When cubic As4Si3 (P-43m) is calculated with PET-OMat-S (machine-learned potential), the cell volume is 154.6 Å³, the number of formula units Z is 1 and the volume per atom is 22.09 Å³.
We ran MACE-MPA-0 (machine-learned potential) on monoclinic MgO4SiZn (C2/m) and found that its cell volume is 307.6 Å³ and its number of atoms in the cell is 28.
When trigonal As2BaPb2 (P-3m1) is calculated with PBE, the cell volume (5 atoms) is 169.0 Å³ and the volume per atom is 33.80 Å³.
When cubic C4NbZr3 (Pm-3m) is calculated with PET-OMAD-S (machine-learned potential), the cell volume (8 atoms) is 97.77 Å³ and the volume per atom is 12.22 Å³.
When Ge3P4 (P-43m) is calculated with revTPSS, the cell volume (7 atoms) is 142.4 Å³.
When zinc-blende ZnS is calculated with Stillinger-Weber (force field), the cell volume is 158.0 Å³ and the number of atoms in the cell is 8.
When rhombohedral AlB2LuO6 (R-3) is calculated with PBE0, the cell volume (hexagonal axes) is 285.3 Å³ and the number of formula units Z is 3.
We ran PBEsol on cubic BeLiNi2 (Fm-3m) and found that its cell volume (16 atoms) is 148.2 Å³.